Computed values

compound & symmetry & functional & remark & E_form [eV/atom] \\
\hline
PtSn2V2S10 & P-3m1 & LDA & doubtful: it includes the strain energy of another functional's geometry & -0.63 \\